Calculated properties

[r²SCAN] orthorhombic Mg2SrO3 (Immm, orthorhombic): volume of the conventional unit cell = 146.3 Å³, number of atoms in the cell = 12
[r²SCAN] tetragonal Pd3Mn2Mg (P4/mmm, tetragonal): volume of the conventional unit cell (78 atoms) = 1190 Å³
[r2SCAN+rVV10] tetragonal Mo2BiNaO8 (I-4, tetragonal): volume of the conventional unit cell (Z = 2) = 311.0 Å³
[r²SCAN] cubic Ru2FeTa (Fm-3m, cubic): volume of the conventional unit cell (Z = 4) = 232.5 Å³
[GGA-PBEsol] monoclinic AuAsTe4 (C2/m, monoclinic): volume of the conventional unit cell = 312.8 Å³, number of atoms in the cell = 12
[r²SCAN] La4Pd3Li (Pmm2): volume of the conventional unit cell = 211.4 Å³, number of formula units Z = 1
[r2SCANh] rhombohedral TiZrCa2O6 (R3, rhombohedral): volume of the conventional unit cell (hexagonal axes) = 383.7 Å³, number of formula units Z = 3
[GFN1-xTB (tight binding)] hexagonal MoNbS2Se2 (P-6m2, hexagonal): volume of the conventional unit cell = 106.5 Å³, number of formula units Z = 1, volume per atom = 17.75 Å³
[GGA-PBEsol] CaAgZnSi2 (C2): volume of the conventional unit cell = 538.8 Å³, number of atoms in the cell = 30
[MACE-MPA-0+D3(BJ) (machine-learned potential)] M-YTaO4 (C2/c): volume of the conventional unit cell (24 atoms) = 298.1 Å³
[GGA-PBEsol] β-lithium aluminide (Fd-3m, cubic) (remark: doubtful): volume of the conventional unit cell (16 atoms) = 252.5 Å³
[HSE] orthorhombic AlTlO2 (C2221, orthorhombic): volume of the conventional unit cell = 289.8 Å³, number of formula units Z = 4
[GGA-PBEsol] BaRuN3 (C2/m): volume of the conventional unit cell = 384.3 Å³, number of formula units Z = 4
[GGA-PBEsol] FrAg2CuTe2 (C2/m): volume of the conventional unit cell (Z = 2) = 440.7 Å³, volume per atom = 36.72 Å³
[r²SCAN] monoclinic ZrGe3O8 (P2, monoclinic): volume of the conventional unit cell (Z = 1) = 119.0 Å³
[MACE-MPA-0 (machine-learned potential)] tetragonal Zn2Hg2BeSe5 (I-4m2, tetragonal): volume of the conventional unit cell = 497.4 Å³, number of formula units Z = 2
[r²SCAN] rhombohedral MgGeWN4 (R3, rhombohedral): volume of the conventional unit cell (hexagonal axes, Z = 18) = 1778 Å³
[rVV10] triclinic C18H10S4 (P-1, triclinic): volume of the conventional unit cell = 382.3 Å³, number of atoms in the cell = 32
[PET-MAD-S 1.6 (machine-learned potential)] monoclinic AlIn3Sb4 (C2/c, monoclinic): volume of the conventional unit cell = 859.5 Å³, number of formula units Z = 4
[r2SCAN+rVV10] tetragonal Ta2Rb3NCl10 (I4/mmm, tetragonal): volume of the conventional unit cell (Z = 2) = 897.6 Å³
[r2SCAN+D4] hexagonal NbTeSe (P63mc, hexagonal): volume of the conventional unit cell (6 atoms) = 151.2 Å³
[PET-OMat-S (machine-learned potential)] monoclinic InSc2N (C2/m, monoclinic): volume of the conventional unit cell (8 atoms) = 138.9 Å³
[r²SCAN] rhombohedral Ni4Co5MgY2 (R3m, rhombohedral): volume of the conventional unit cell (hexagonal axes, Z = 3) = 499.0 Å³
[r²SCAN] monoclinic Nb4Ta2Al (C2/m, monoclinic): volume of the conventional unit cell (Z = 2) = 248.4 Å³, volume per atom = 17.74 Å³
[r²SCAN] orthorhombic CdYbNa2Sb2 (Pmc21, orthorhombic): volume of the conventional unit cell = 330.5 Å³, number of formula units Z = 2, volume per atom = 27.54 Å³
[r²SCAN] tetragonal MgLaSi (I41md, tetragonal): volume of the conventional unit cell (12 atoms) = 307.7 Å³, volume per atom = 25.64 Å³
[GGA-PBEsol] Ti2Nb4Ni9 (Cm): volume of the conventional unit cell = 387.3 Å³, number of formula units Z = 2, volume per atom = 12.91 Å³
[GGA-PBEsol] orthorhombic NbTaN2 (Pmma, orthorhombic): volume of the conventional unit cell = 83.48 Å³, number of formula units Z = 2
[r²SCAN] Co3Ni (Pmma): volume of the conventional unit cell (Z = 2) = 84.96 Å³
[MACE-MPA-0 (machine-learned potential)] orthorhombic NiRuMo2 (Pmm2, orthorhombic): volume of the conventional unit cell = 55.95 Å³, number of formula units Z = 1, volume per atom = 13.99 Å³
[rev-vdW-DF2] monoclinic TiHfS3Se (Cm, monoclinic): volume of the conventional unit cell = 254.0 Å³, number of atoms in the cell = 12
[rVV10] triclinic SnAl2Si3O11 (P1, triclinic): volume of the conventional unit cell (17 atoms) = 232.0 Å³